Calculated properties

Formula & Symmetry & Case & Theory & Remark & Result \\
\hline
Y₄SnTeSe₂ & #10 & - & r²SCAN+rVV10 & - & states at the Fermi level 0.34 per eV per atom \\
LaTcSiN & #129 & - & r2SCAN & - & mean Bader basin volume (La) 20.2 Å³; mean Bader basin volume (Tc) 18.0 Å³; mean Bader basin volume (Si) 12.2 Å³; mean Bader basin volume (N) 16.6 Å³ \\
Ba₅Pb₃ & #140 & - & r2SCAN & - & computed band gap 0.00 eV \\
Nb₃W & #223 & +2.25% shear, axes [001] and [110] & r2SCAN & without LO-TO splitting & top optical phonon 253 cm-1 \\